| compound | symmetry | method | result |
|---|---|---|---|
| Dy3Cu4Ge4 | Immm | r2SCAN meta-GGA | electrons per atom (filled shells, Ge 4p) 3.3; band centre from the Fermi level (filled shells, Ge 4p) -2.95 eV |
| Ba₂Pt₆SiB | No. 166 | r2SCAN meta-GGA | electrons per atom (filled shells, Ba 5p) 6.0; band centre from the Fermi level (filled shells, Ba 5p) -13.04 eV; electrons per atom (filled shells, Pt 5d) 9.1; band centre from the Fermi level (filled shells, Pt 5d) -3.25 eV; electrons per atom (filled shells, Si 3p) 3.0; band centre from the Fermi level (filled shells, Si 3p) -4.09 eV |
| Cs₂PtSb₂ | No. 63 | r2SCAN+rVV10 | electrons per atom (filled shells, Sb 5p) 3.8; band centre from the valence band top (filled shells, Sb 5p) -1.89 eV |
| OsI2F2 | Cmmm | r2SCAN+rVV10 | electrons per atom (filled shells, Os 5d) 6.1; band centre from the valence band top (filled shells, Os 5d) -3.28 eV; electrons per atom (filled shells, I 5p) 4.9; band centre from the valence band top (filled shells, I 5p) -2.94 eV; electrons per atom (filled shells, F 2p) 5.5; band centre from the valence band top (filled shells, F 2p) -5.06 eV |
| VFe₅Al₄ | No. 123 | r2SCAN meta-GGA | electrons per atom (filled shells, V 3d) 3.9; band centre from the Fermi level (filled shells, V 3d) -3.00 eV; electrons per atom (filled shells, Fe 3d) 6.9; band centre from the Fermi level (filled shells, Fe 3d) -2.58 eV; electrons per atom (filled shells, Al 3p) 2.5; band centre from the Fermi level (filled shells, Al 3p) -4.19 eV |
| PbAc₃Ga₅O₁₄ | No. 150 | r2SCAN meta-GGA | electrons per atom (filled shells, O 2p) 4.9; band centre from the valence band top (filled shells, O 2p) -1.65 eV |
| AgBiTeSe | No. 186 | r2SCAN+rVV10 | electrons per atom (filled shells, Ag 4d) 9.9; band centre from the valence band top (filled shells, Ag 4d) -3.62 eV; electrons per atom (filled shells, Bi 6s) 2.0; band centre from the valence band top (filled shells, Bi 6s) -10.45 eV; electrons per atom (filled shells, Bi 6p) 2.4; electrons per atom (filled shells, Te 5s) 1.8 |
| BaSrZn₂Bi₄ | No. 107 | r2SCAN+rVV10 | electrons per atom (filled shells, Ba 5p) 6.0; band centre from the Fermi level (filled shells, Ba 5p) -13.89 eV; electrons per atom (filled shells, Zn 3d) 10; band centre from the Fermi level (filled shells, Zn 3d) -7.69 eV; electrons per atom (filled shells, Bi 6s) 1.9; band centre from the Fermi level (filled shells, Bi 6s) -10.83 eV |
| Ag₂Nb₃TeS₆ | No. 38 | r2SCAN meta-GGA | electrons per atom (filled shells, Ag 4d) 9.9; band centre from the Fermi level (filled shells, Ag 4d) -3.77 eV; electrons per atom (filled shells, Nb 4d) 4.2; electrons per atom (filled shells, Te 5s) 1.9; band centre from the Fermi level (filled shells, Te 5s) -10.86 eV; electrons per atom (filled shells, Te 5p) 4.2 |
| PaNp₂O₆ | No. 71 | r2SCAN+U | electrons per atom (filled shells, Np 5f) 3.9; band centre from the Fermi level (filled shells, Np 5f) -1.51 eV; electrons per atom (filled shells, O 2p) 4.7; band centre from the Fermi level (filled shells, O 2p) -4.85 eV |
| Sr3MgCoO6 | C2/c | r2SCAN+U | electrons per atom (filled shells, Co 3d) 6.9; band centre from the valence band top (filled shells, Co 3d) -3.23 eV; electrons per atom (filled shells, O 2p) 5.2; band centre from the valence band top (filled shells, O 2p) -1.70 eV |
| SmCH | No. 12 | r2SCAN meta-GGA | electrons per atom (filled shells, Sm 5d) 2.0; band centre from the Fermi level (filled shells, Sm 5d) -3.46 eV; electrons per atom (filled shells, C 2p) 3.0; band centre from the Fermi level (filled shells, C 2p) -4.83 eV; electrons per atom (filled shells, H 1s) 1.2; band centre from the Fermi level (filled shells, H 1s) -4.39 eV |
| Cs₆AgAu₂Br₃ | No. 12 | r2SCAN+rVV10 | electrons per atom (filled shells, Br 4p) 5.8; band centre from the valence band top (filled shells, Br 4p) -2.59 eV |
| C₁₄H₁₅NO₃S | No. 4 | r2SCAN+rVV10 | electrons per atom (filled shells, C 2p) 2.9; band centre from the valence band top (filled shells, C 2p) -5.09 eV; electrons per atom (filled shells, H 1s) 0.7; band centre from the valence band top (filled shells, H 1s) -5.91 eV; electrons per atom (filled shells, O 2p) 4.6; band centre from the valence band top (filled shells, O 2p) -4.34 eV |
| Zr2CoRu | P4/mmm | r2SCAN meta-GGA | electrons per atom (filled shells, Zr 4d) 3.0; band centre from the Fermi level (filled shells, Zr 4d) -2.56 eV; electrons per atom (filled shells, Co 3d) 7.7; band centre from the Fermi level (filled shells, Co 3d) -2.39 eV; electrons per atom (filled shells, Ru 4d) 7.4; band centre from the Fermi level (filled shells, Ru 4d) -2.68 eV |
| CaBi₂GaO₆ | No. 146 | r2SCAN meta-GGA | electrons per atom (filled shells, Bi 6s) 1.6; band centre from the valence band top (filled shells, Bi 6s) -8.80 eV; electrons per atom (filled shells, Bi 6p) 1.3; band centre from the valence band top (filled shells, Bi 6p) -4.08 eV; electrons per atom (filled shells, Ga 4s) 0.5; band centre from the valence band top (filled shells, Ga 4s) -6.00 eV |